DFT results

Within r2SCAN+rVV10, AlOF (Pnma) is found to have a bulk elastic modulus of 109 GPa.
Within r2SCAN+U and HSE06, BiCrO3 (Pnma) is found to have an ε<sub>∞</sub> of 6.53, a lattice contribution to the permittivity ε<sub>latt</sub> of 89.5, a refractive index n of 2.55, an optical anisotropy Δn of 0.037, a sub-gap reflectivity R of 0.191 and an electronic polarizability α<sub>e</sub> of 9.02 Å³ per formula unit.
Ba<sub>3</sub>HfTa<sub>4</sub>O<sub>15</sub> (Pc) was studied in r2SCAN, where its E<sub>hull</sub> equals 5 meV atom⁻¹, its cohesive energy equals 7.14 eV per atom, its ρ equals 7.98 g/cm3 and its formation energy with SOC equals -3.356 eV per atom.
SrPd (Cmcm) was studied in r2SCAN, where its Drude plasma frequency equals 1.9 eV, its root-mean-square Fermi velocity equals 0.39 ×10⁶ m/s, its logarithmic moment ω<sub>ln</sub> of the Eliashberg function equals 9.3 meV, its λ-weighted rms phonon frequency √⟨ω²⟩ equals 11 meV, its product λ⟨ω²⟩ of electron-phonon coupling strength and mean-square phonon energy equals 13 meV² and its median phonon energy weighted by α²F(ω)/ω equals 10 meV.
Within r2SCAN, Ge<sub>3</sub>O<sub>4</sub> (Pbam) is found to have a K/μ of 2.27, a longitudinal elastic wave velocity (v<sub>l</sub>) of 4.87 km s⁻¹, a transverse wave speed c<sub>T</sub> of 2.56 km s⁻¹, a Debye velocity of 2.87 km s⁻¹, a θ<sub>Debye</sub> of 364 K and a lower limit of lattice thermal conductivity of 1.0 W m-1 K-1.
TiV<sub>2</sub>Pt<sub>9</sub> (P4/mmm) was studied in r2SCAN, where its V/N equals 14.9 Å³ per atom.
Within r2SCAN shifted to the HSE06 gap, Ga3O3N (Pm) is found to have a static index of refraction (electronic only) of 1.87, an ε<sub>∞</sub> of 3.49, a refractive index at 589 nm of 1.91, a long-wavelength Δn of 0.034, an optical birefringence at 589 nm of 0.026 and an E<sub>onset</sub> (direct absorption, α = 1/μm) of 3.16 eV.
Within r2SCAN+U shifted to the HSE06 gap, NiZrF6 (R-3) is found to have a refractive index perpendicular to the c axis at 589 nm of 1.51 and a refractive index along the c axis at 589 nm of 1.52.
PbCdSn<sub>2</sub>Se<sub>4</sub> (C2/m) (ε<sub>biax</sub> = +3% in the (010) plane) was studied in r2SCAN+rVV10, where its E<sub>strained</sub> − E<sub>unstrained</sub> equals 12.50 meV atom⁻¹ and its direction-averaged in-plane stress σ<sub>ip</sub> (positive for tension) equals 2.374 GPa.
K<sub>4</sub>AtO<sub>6</sub> (R-3c) was studied in r2SCAN, where its V<sub>zz</sub>(At) equals -3.25 ×10²¹ V/m², its EFG asymmetry (At) equals 0.00, its V<sub>zz</sub>(O) equals 12.3 ×10²¹ V/m², its EFG asymmetry (O) equals 0.64, its O quadrupolar coupling magnitude equals 7.60 MHz and its frequency of the uppermost O NQR line equals 2.13 MHz.
Within r2SCAN, LiCuTe (F-43m) is found to have a calculated min. direct gap of 1.52 eV.
Within HSE06, MgInF<sub>5</sub> (C2/c) is found to have a calculated min. direct gap of 7.07 eV and a calculated SOC-corrected band gap of 7.07 eV.
Within r2SCAN+rVV10+SOC, BiSbTe<sub>5</sub> (Cm) (uniaxial strain ε = -3% along [010]) is found to have a calculated smallest valence-to-conduction band gap at the same k-point of 0.524 eV.
Mo3Al2C (P4132) (-1.6% uniaxial strain along [111]) was studied in r2SCAN (remark: doubtful: a reported test of magnetic order or of stability may not show what is said of it), where its distance from Al to its farthest first-shell neighbor equals 2.966 angstrom.
Ti<sub>3</sub>V<sub>2</sub>N<sub>4</sub> (C2/m) (8 GPa) was studied in r2SCAN, where its distance from V to its farthest first-shell neighbor equals 2.075 angstrom and its change in cell volume equals -2.854 %.
Cd4ZnS5 (I-4m2) was studied in SevenNet-l3i5 (machine-learned potential), where its lowest zone-center optical phonon frequency (negative if imaginary) equals 39.25 1/cm.
Ca<sub>2</sub>Pd<sub>4</sub>AgGa<sub>3</sub> (P-4m2) was studied in r2SCAN, where its reflectivity at 450 nm equals 53 %, its reflectivity at 550 nm equals 67 %, its reflectivity at 633 nm equals 70 % and its reflectivity at 650 nm equals 70 %.
Within r2SCAN, Ba3Hf5O13 (Pmma) is found to have a V/N of 14.3 Å³ per atom.
Sr<sub>2</sub>Zr<sub>3</sub>N<sub>5</sub> (P6<sub>3</sub>/mmc) was studied in r2SCAN, where its E<sub>f</sub> equals -1.58 eV per atom.
BaYbAgS<sub>3</sub> (C2/m) was studied in r2SCAN, where its E<sub>f</sub> equals -1.75 eV per atom.
ScTiCoRu (P4mm) was studied in r2SCAN, where its bulk elastic modulus equals 154 GPa.
CaH3SBr3 (Cm) was studied in r2SCAN+SOC, where its SOC-induced valence-band spin splitting equals 5 meV, its valence-band linear Rashba/Dresselhaus spin-splitting coefficient equals 0.12 eV Å and its CB spin splitting equals 0.00 meV.
BaLaAgS<sub>3</sub> (Cmcm) (uniaxial strain ε = -1.5% along [001]) was studied in r2SCAN+SOC, where its calculated smallest valence-to-conduction band gap at the same k-point equals 2.435 eV.
The neutral selenium vacancy (V<sub>Se</sub>) in HfTi<sub>3</sub>Se (Pnma) (in the selenium-rich limit) was studied in r2SCAN, where its formation energy equals 4.27 eV.
Within r2SCAN, Cd<sub>2</sub>RhNpO<sub>8</sub> (Cmmm) is found to have a V/N of 13.2 Å³ per atom.
PdAu<sub>2</sub>Fe<sub>4</sub> (Cmmm) was studied in EAM (force field), where its V/N equals 13.5 Å³ per atom.
HgZn<sub>5</sub>STe<sub>3</sub>Se<sub>2</sub> (Pm) was studied in PET-OMat-S (machine-learned potential) (remark: without LO-TO splitting), where its ω<sub>max</sub>(Γ) equals 262 1/cm.
Within r2SCAN+rVV10 with HSE06 band edges, a tetragonal LaOCl (001)/tetragonal AgIn<sub>5</sub>Se<sub>8</sub> (001) stack is found to have an E<sub>v</sub>(LaOCl) - E<sub>v</sub>(AgIn<sub>5</sub>Se<sub>8</sub>) of -1.60 eV and an E<sub>c</sub>(LaOCl) - E<sub>c</sub>(AgIn<sub>5</sub>Se<sub>8</sub>) of 2.82 eV.
Within r2SCAN, Sr<sub>3</sub>Ag<sub>4</sub>Ge<sub>2</sub> (C2/m) (remark: metallic, and in good metals electrons carry most of the heat) is found to have a K/μ of 2.34, a longitudinal elastic wave velocity (v<sub>l</sub>) of 3.54 km s⁻¹, a transverse wave speed c<sub>T</sub> of 1.85 km s⁻¹, a Debye velocity of 2.07 km s⁻¹, a θ<sub>Debye</sub> of 207 K and a lower limit of lattice thermal conductivity of 0.46 W m-1 K-1.
Within r2SCAN, Al<sub>2</sub>SiSe (I-42d) is found to have a lattice thermal conductivity along the most conductive direction at room temperature (BTE, r2SCAN) of 18.49 W m-1 K-1.
Within r2SCAN+rVV10, KAuZrTe<sub>2</sub>Se (P2<sub>1</sub>/m) is found to have a V/N of 28.8 Å³ per atom.
Zr<sub>9</sub>Al<sub>4</sub>O<sub>3</sub> (P6<sub>3</sub>/mmc) was studied in r2SCAN, where its average interband dielectric loss factor ε″ over the 800–2500 nm band equals 35.